{"formula": "MgScGaO4", "sg": "P2/m", "xc": "DFT-HSE06", "calculated minimum direct energy gap [eV]": 4.95, "calculated electronic band gap E_g with SOC included [eV]": 4.95, "calculated density [g/cm³]": 4.30, "energy above the lowest-energy combination of other phases [meV atom⁻¹]": 19}
{"formula": "RbCuO(110) surface", "sg": "I4/mmm", "case": "terminated by 2 Rb, with CuO2 beneath, from the bulk band edges", "xc": "DFT-r2SCAN", "E_vac − E_CBM [eV]": 0.96}
{"formula": "SrMgAgSi2", "sg": "I-4m2", "xc": "DFT-r2SCAN", "Mg quadrupolar coupling constant C_Q (absolute value) [MHz]": 4.16, "highest Mg NQR frequency [MHz]": 1.25, "silver electric field gradient (V_zz) [×10²¹ V/m²]": -3.62, "Ag quadrupolar asymmetry parameter η_Q": 0.00, "silicon electric field gradient (V_zz) [×10²¹ V/m²]": -2.21, "Si quadrupolar asymmetry parameter η_Q": 0.04}
{"formula": "Sr4PbSe5", "sg": "I4/m", "xc": "GLLB-SC", "hole effective mass (harmonic mean over directions) [m_0]": 0.458}
{"formula": "Sc4As3(100) surface", "sg": "Pnma", "xc": "r2SCAN+rVV10", "surface formation energy [J/m^2]": 1.38}
{"formula": "TiN(001)/In0.5Ga0.5As(001) interface with S substituted for As", "case": "sheet concentration of 1.44×10¹⁴ atoms/cm²", "xc": "DFT-r2SCAN", "remark": "the Fermi level reaches a band edge; an idealized interface; this method failed its lab check on Si and Ge", "n-type SBH [eV]": -0.12, "Φ_Bp [eV]": 0.41}
{"formula": "Na3OCl", "sg": "Pm-3m", "case": "Se on Cl's site", "xc": "r2SCAN with HSE06 band edges", "remark": "further charges may be stable", "E_ZPL (electron capture, initial charge 0) [eV]": 2.20, "relaxation energy for electron capture in charge state 0 [eV]": 1.01, "average vibrational quantum for electron capture by a centre of charge 0 [meV]": 29, "Huang–Rhys factor (lower bound) for electron capture in the 0 charge state": 34.5, "classical CC-diagram barrier to nonradiative electron trapping by a defect of charge 0 [eV]": 0.35, "vertical emission energy for radiative electron capture by the 0 state [eV]": 1.19}
{"formula": "Cd(BF4)2", "sg": "C2/c", "xc": "DFT-r2SCAN", "B–F nearest-neighbor distance [Å]": 1.40, "Cd–F nearest-neighbor distance [Å]": 2.29}
{"formula": "Cs2U2SnTe6", "sg": "C2/m", "xc": "r2SCAN+rVV10", "total magnetic moment per atom [μB/atom]": 0.36}
{"formula": "V5Pd4Pt", "sg": "P4/mmm", "xc": "DFT-r2SCAN", "plasma frequency [eV]": 3.96, "v_F,rms [×10⁵ m/s]": 2.91, "ρλ [×10⁻¹⁶ Ω m²]": 10.1, "smallest principal plasma frequency [eV]": 3.92, "maximum plasma frequency [eV]": 4.06, "ρ_0λ along the best axis [×10⁻¹⁶ Ω m²]": 9.78}
{"formula": "Ta2W4Mo", "sg": "R-3m", "xc": "DFT-r2SCAN", "Ta 5d orbital occupancy per atom": 3.9, "mean energy of the filled tantalum 5d states measured from the Fermi level [eV]": -2.45, "W 5d orbital occupancy per atom": 4.9, "mean energy of the filled tungsten 5d states measured from the Fermi level [eV]": -2.65, "Mo 4d orbital occupancy per atom": 5.3, "mean energy of the filled molybdenum 4d states measured from the Fermi level [eV]": -2.36}
{"formula": "WV2S5Te", "sg": "Cm", "xc": "HISS", "calculated energy gap [eV]": 0.00}
{"formula": "wurtzite GaP", "sg": "P63mc", "case": "Mg on Ga's site", "xc": "r2SCAN with HSE06 band edges", "acceptor ionization energy (0/−) [eV]": 0.06, "trap depth E_c − E_t (0/−) [eV]": 2.11, "measured": "GaP (F-43m): defect level above the valence band = 60 meV, or 0.06 eV (for Mg, acceptor, Ga site); GaP (zincblende, F-43m): defect level above the valence band = 0.0599 eV (for Mg, acceptor, Ga site)"}
{"formula": "P63/mmc Ti2InN(0001) on P6/mmm TiB2(0001)", "xc": "r2SCAN+rVV10", "W_sep [J/m^2]": 8.67, "shortest interfacial contact distance [Å]": 2.38, "contact potential across the interface [eV]": -1.42}
{"formula": "S (sulfur)", "sg": "R-3", "xc": "AFQMC on cohesion (with the RPA's size correction)", "AFQMC atomization energy per atom [eV/atom]": 2.995, "fraction of the cohesive energy due to electron correlation [%]": 67, "measured": "S (orthorhombic, Fddd): cohesive energy = 2.85 eV per atom"}
{"formula": "orthorhombic Sr2In2O5(100)/cubic InP(100) heterojunction", "xc": "r2SCAN+rVV10 with HSE06 band edges", "valence band offset ΔE_v (positive if lower in the substrate) [eV]": -0.291, "conduction band offset ΔE_c (positive if lower in the substrate) [eV]": 0.625}
{"formula": "NaCu4Se3S", "sg": "P3m1", "xc": "DFT-PBEsol", "average DOS within approximately ±0.4 eV of the Fermi level [states/eV per atom]": 0.296}
{"formula": "BaTi4O9 (barium tetratitanate)", "sg": "Pmmn", "case": "substitutional Al on the Ti site (Al_Ti), on the 4e position, fractional coordinates 0.25, 0.54, 0.69", "xc": "r2SCAN with HSE06 band edges", "remark": "further charges may be stable", "E_ZPL (electron capture, initial charge 0) [eV]": 3.29, "relaxation energy for electron capture in charge state 0 [eV]": 1.41, "average vibrational quantum for electron capture by a centre of charge 0 [meV]": 59, "Huang–Rhys factor (lower bound) for electron capture in the 0 charge state": 24.0, "vertical emission energy for radiative electron capture by the 0 state [eV]": 1.88}
{"formula": "NiAl3SiN5", "sg": "P21", "xc": "DFT-r2SCAN", "calculated density [g/cm³]": 3.85, "energy above the lowest-energy combination of other phases [meV atom⁻¹]": 57, "energy of cohesion [eV/atom]": 5.63}
{"formula": "Ag2MnSb2S6", "sg": "C2/m", "xc": "DFT-r2SCAN", "Sb a-axis RMS displacement at 298 K [Å]": 0.092, "root-mean-square displacement of antimony atoms along b at 298 K [Å]": 0.094, "S a-axis RMS displacement at 298 K [Å]": 0.119, "root-mean-square displacement of sulfur atoms along b at 298 K [Å]": 0.115}
{"formula": "black orthorhombic cesium lead iodide", "case": "-1.6% [100] uniaxial strain", "xc": "r2SCAN0", "calculated minimum direct band gap [eV]": 4.170}
{"formula": "Na5TcO4F2", "sg": "Amm2", "xc": "r2SCAN shifted to the HSE06 gap", "direct absorption onset at α = 1 μm⁻¹ [eV]": 2.96, "calculated optical absorption onset relative to E_g [eV]": 0.03, "direct absorption onset at α = 10 μm⁻¹ [eV]": 3.19, "α at 589 nm (direct transitions only) [per μm]": 0.00, "theoretical maximum power conversion efficiency of a 0.5 μm thick solar cell from direct absorption [%]": 5.0}
{"formula": "ordered GeSe0.5Te0.5", "sg": "Pmc21", "case": "two-dimensional crystal, layer count 1", "xc": "MS2", "calculated energy gap [eV]": 0.98}
{"formula": "AgCuIn2S4", "sg": "I-42m", "xc": "derived from DFT (r2SCAN)", "E_g (r2SCAN starting point of G0W0) [eV]": 0.35}